DFT results

Formula & Space group & Case & Functional & Remark & Result \\
\hline
amorphous B-C-N (28 at.% C and 17 at.% N, balance B, mass density 2.530 g cm⁻³) & - & - & r2SCAN+rVV10 & a learned potential made the glass & Cahill-Pohl minimum thermal conductivity at 300 K 1.9 W/(m K); Cahill-Pohl minimum thermal conductivity at high temperature 3.8 W/(m K); longitudinal speed of sound 12.3 km/s; transverse speed of sound 7.18 km/s \\
Pb2CuNpO8 & C2/m, no. 12 & - & r2SCAN shifted to the HSE06 gap & - & theoretical onset above band gap 0.08 eV; onset of direct absorption at 10 per μm 2.27 eV; direct absorption at 589 nm 0.00 per μm; efficiency of an ideal solar cell 0.5 μm thick by direct absorption 18.1 % \\
HfZr3Sb2P2 & P3m1, no. 156 & -1% biaxial strain parallel to (10-10) & DFT-HSE06 & - & density of states within about 0.2 eV of the Fermi level 0.187 states/eV per atom; energy relative to the unstrained cell 2.829 meV/atom; mean in-plane stress, positive in tension -2.243 GPa \\
Ni3Au3Te8 & R-3m, no. 166 & - & r2SCAN+rVV10 & - & states at the Fermi level per eV per atom of its element (Ni 3d) 0.62; states at the Fermi level per eV per atom of its element (Au 5d) 0.20; states at the Fermi level per eV per atom of its element (Te 5s) 0.029; states at the Fermi level per eV per atom of its element (Te 5p) 0.61 \\
LaYO3 (100) grown on MnF2 (100) & - & - & r2SCAN+rVV10 with HSE06 band edges & - & valence offset (film less substrate) -1.07 eV; conduction offset (film less substrate) 0.47 eV \\
Pt2TiAl & Pmmn, no. 59 & - & DFT-r2SCAN & - & field gradient Vzz (Ti) -0.36 ×10²¹ V/m²; field gradient's asymmetry (Ti) 0.29; quadrupole coupling size (Ti) 2.15 MHz; highest NQR line (Ti) 0.458 MHz; field gradient Vzz (Al) -0.69 ×10²¹ V/m²; field gradient's asymmetry (Al) 0.50 \\
VOCl & Pmmn, no. 59 & - & LAK & in its own antiferromagnetic order & net magnetic moment 0.00 μB per atom \\
HfTe2 & R-3m & - & r2SCAN+rVV10 & - & barrier to sliding 3.07 meV/Å²; barrier to sliding, at the harder gap if there are two 3.07 meV/Å² \\
V2Co3Rh3 & Pmmm, no. 47 & - & DFT-r2SCAN & - & Curie temperature 928 K; mean field temperature 1180 K; magnon bandwidth 773 meV \\
AmHg2Cd & Fm-3m, no. 225 & - & DFT-r2SCAN & - & volume 24.4 Å³ per atom \\
CdPo & F-43m & - & r2SCAN+rVV10 & - & mean phonon frequency 84 cm-1; Debye temperature of the mean phonon frequency 161 K; widest phonon gap 18 cm-1; zero point energy 15.6 meV/atom; isochoric specific heat at 298 K 0.153 J/(g K) \\
AuInS & P21/c, no. 14 & S_In defect & DFT-HSE06 & further charges may be stable & transition level above valence band (+1/-1) 0.77 eV; transition level below conduction band (+1/-1) 0.61 eV; transition level above valence band (-1/-3) 1.35 eV; transition level below conduction band (-1/-3) 0.03 eV \\